Simulation summary

r²SCAN with spin–orbit coupling gives BeAs2 (C2/c) (remark: The undoped crystal's own electrons and holes change the coefficient by 10 μV/K or more up to 10¹⁸ per cm³ at 600 K and up to 10¹⁹ at 900 K, and the second set's often at heavier doping and lower temperature too. Those values hang on the gap, and on giving electrons and holes the same relaxation time. r2SCAN usually makes a gap too narrow. HSE06 gives these bands a gap of 0.92 eV) a undoped conductivity over relaxation time (300 K) of 4.5e-05 ×10¹⁸ per Ω m s, a undoped conductivity over relaxation time (600 K) of 0.029 ×10¹⁸ per Ω m s and a undoped conductivity over relaxation time (900 K) of 0.35 ×10¹⁸ per Ω m s.
rev-vdW-DF2 gives Hf2TiAl (P4/mmm) a lowest optical phonon at the zone centre (negative if imaginary) of 127.0 cm⁻¹.
r²SCAN predicts that CoMnFeS4 (P4122) has a resistivity times mean free path along worst axis of 39.0 ×10⁻¹⁶ Ω m² and a spin polarisation of current of 68 %.
r²SCAN predicts that La3Ir2PtZn3 (P-62m) has a nearest neighbours (Pt–Zn) of 2.65 Å, a nearest neighbours (Ir–Zn) of 2.89 Å and a nearest neighbours (La–Ir) of 2.99 Å.
r²SCAN with HSE06 band edges predicts that Mg substituting for La in Ba2LaTaO6 (P21/c) has a unpaired electrons (charge +2) of 1, a unpaired electrons (charge +1) of 0.00, a unpaired electrons (charge 0) of 1 and a unpaired electrons (charge -1) of 0.00.
r²SCAN gives Ti2CrCoPt2Al2 (P-4m2) a site moments (Ti) of 0.17 μB, a site moments (Cr) of -0.97 μB and a site moments (Co) of 1.59 μB.
r²SCAN+rVV10 with HSE06 band edges predicts that Ia-3 Gd2O3 (110) covered by Pm-3m LuMg (110) (remark: this method failed a lab check: a barrier's change between two metals on one substrate; 4f levels left out) has an electron barrier of 0.831 eV and a hole barrier of 4.56 eV.
r²SCAN gives Hf2FeRh (Fm-3m) a sizes of spin moments (with spin-orbit coupling, Fe) of 1.68 μB.
MACE-MPA-0 (machine-learned potential) predicts that La2PdZnAs2O2 (P-4m2) (under uniaxial strain of +1.6% in the [100] direction) has a lowest optical phonon at the zone centre (negative if imaginary) of 51.86 cm⁻¹.
r²SCAN+U predicts that Na2Ni2FeO6 (C2/m) has a mean Bader charge (Na) of 0.88 e, a mean Bader charge (Ni) of 1.44 e, a mean Bader charge (Fe) of 1.94 e and a mean Bader charge (O) of -1.10 e.
r²SCAN+rVV10 shifted to the HSE06 gap gives Cs2Cu2ZrTe4 (C222) a refractive index at 589 nm (along a) of 2.99, a refractive index at 589 nm (along b) of 2.77 and a refractive index at 589 nm (along c) of 2.97.
r²SCAN predicts that CuPdTe2I (Pnma) has a density of 7.02 g/cm³, an energy above competing phases of 52 meV/atom, a cohesive energy of 2.99 eV/atom and a states at Fermi level of 0.08 per eV per atom.